Within PBEsol+DMFT, AuPd₂NiSn₂ intermetallic [P3m1] is found to have an electronic specific-heat coefficient γ of 5.238 mJ/(mol K²).

Within PBEsol+DMFT, RhO₂ (rhodium oxide) [R-3m] (in the CoO₂ lattice) is found to have an electronic specific-heat coefficient γ of 13.560 mJ/(mol K²).

Within r²SCAN+U, CaMnTi₂O₆ (calcium manganese titanium oxide) [P4₂mc] is found to have a Cv (T = 50 K) of 21 J/(mol K), a Cv (T = 100 K) of 73 J/(mol K), a Cv (T = 200 K) of 153 J/(mol K), a Cv (T = 298 K) of 194 J/(mol K), a Cv (T = 600 K) of 232 J/(mol K) and a Cv (T = 1000 K) of 243 J/(mol K).

In₂Se (indium selenide) [P6₃/mmc] was studied in r²SCAN+rVV10, where its ΔE_hull equals 74 meV atom⁻¹, its cohesive energy of the solid equals 3.03 eV per atom, its total DOS at the Fermi energy equals 0.28 per eV per atom, its bare electronic specific heat coefficient γ equals 2.01 mJ/(mol K²) and its theoretical density equals 6.22 g/cm³. Experimentally, In2Se (phase not stated) has a density of 6.17 g/cm³.

Within r2SCAN, Ti3AlC2 [P63/mmc] is found to have a Cv (T = 50 K) of 6.6 J/(mol K), a Cv (T = 100 K) of 36.0 J/(mol K), a Cv (T = 200 K) of 84.6 J/(mol K), a Cv (T = 298 K) of 111.0 J/(mol K), a Cv (T = 600 K) of 137.4 J/(mol K) and a Cv (T = 1000 K) of 145.2 J/(mol K).

Cr₂NiRh intermetallic [Pmmn] was studied in r2SCAN, where its ΔE_hull equals 16 meV atom⁻¹, its cohesive energy of the solid equals 4.33 eV per atom, its total DOS at the Fermi energy equals 0.83 per eV per atom, its bare electronic specific heat coefficient γ equals 7.80 mJ/(mol K²) and its theoretical density equals 8.71 g/cm³.

Within r²SCAN+rVV10, melt-quenched amorphous IGO (In:Ga = 80:20) (remark: a learned potential made the glass) is found to have a phonon contribution to the entropy at 300 K of 2.65 k_B per atom and an E_ZPE of 61.8 meV atom⁻¹.

Within PET-OMAD-S (machine-learned potential), L12 Pt₃Zr [Pm-3m] is found to have a coefficient of linear expansion at 300 K averaged over the three principal axes of 8.848 10⁻⁶/K, a Grüneisen parameter at 300 K of 2.316, a heat capacity at 300 K under constant pressure of 98.08 J/(mol K) and an entropy at 298.15 K of 152.08 J/(mol K).

Within r2SCAN, Fe₂Pd₆Au intermetallic [C2/m] is found to have a ΔE_hull of 22 meV atom⁻¹, a cohesive energy of the solid of 4.28 eV per atom, a total DOS at the Fermi energy of 0.63 per eV per atom, a bare electronic specific heat coefficient γ of 13.41 mJ/(mol K²), a theoretical density of 11.85 g/cm³ and a formation enthalpy with spin-orbit coupling of -0.137 eV per atom.

InTaSe₂ (indium tantalum selenide) [P-6m2] was studied in r2SCAN, where its ΔE_hull equals 32 meV atom⁻¹, its cohesive energy of the solid equals 4.57 eV per atom, its total DOS at the Fermi energy equals 0.49 per eV per atom, its bare electronic specific heat coefficient γ equals 4.68 mJ/(mol K²), its theoretical density equals 8.15 g/cm³ and its formation enthalpy with spin-orbit coupling equals -0.709 eV per atom.

Within PBEsol+DMFT, a (11-20) surface slab of TiV₂C₂ (titanium vanadium carbide) (~7 Å thick, indexed on the ordered crystal's axes, outermost Ti replaced by Zr) is found to have an electronic specific-heat coefficient γ of 11.445 mJ/(mol K²).

Within r2SCAN, Mn₄Co₅Ga intermetallic [P4/mmm] is found to have a ΔE_hull of 60 meV atom⁻¹, a cohesive energy of the solid of 4.08 eV per atom, a total DOS at the Fermi energy of 0.63 per eV per atom, a bare electronic specific heat coefficient γ of 14.9 mJ/(mol K²) and a theoretical density of 8.37 g/cm³.